DFT results

## BiCoSe2 (R-3m)
DFT-r2SCAN results
hyperbolic bandwidth: 0.58 eV
average interband ε₂ between 800 and 2500 nm: 17

## Zr8Co2Pd (C2/m)
DFT-r2SCAN results
hyperbolic bandwidth: 0.00 eV
average interband ε₂ between 800 and 2500 nm: 47

## Sr2YPd4Ge3 (P-4m2)
DFT-r2SCAN results
hyperbolic bandwidth: 0.00 eV
average interband ε₂ between 800 and 2500 nm: 32

## Ni6AsP (Amm2)
DFT-r2SCAN results
hyperbolic bandwidth: 0.00 eV
average interband ε₂ between 800 and 2500 nm: 34

## Ca2Rh3PtSn4 (P-4m2)
DFT-r2SCAN results
hyperbolic bandwidth: 0.00 eV
average interband ε₂ between 800 and 2500 nm: 41

## Sc2MgPt4In (P4/mmm)
DFT-r2SCAN results
hyperbolic bandwidth: 0.00 eV
average interband ε₂ between 800 and 2500 nm: 33

## Ca4IrZn (C2/c)
DFT-r2SCAN results
hyperbolic bandwidth: 0.00 eV
average interband ε₂ between 800 and 2500 nm: 38

## In11Sn (P6/mmm)
DFT-r2SCAN results
hyperbolic bandwidth: 0.00 eV
average interband ε₂ between 800 and 2500 nm: 75

## CaNiSi2 (Cmcm)
DFT-r2SCAN results
hyperbolic bandwidth: 0.00 eV
average interband ε₂ between 800 and 2500 nm: 20

## La2Pd2GeSb (P-6m2)
DFT-r2SCAN results
hyperbolic bandwidth: 0.07 eV
average interband ε₂ between 800 and 2500 nm: 24

## Sr3Ag8In3 (Immm)
DFT-r2SCAN results
hyperbolic bandwidth: 0.00 eV
average interband ε₂ between 800 and 2500 nm: 49

## Zr6MnGe2 (P-62m)
DFT-r2SCAN results
hyperbolic bandwidth: 0.00 eV
average interband ε₂ between 800 and 2500 nm: 45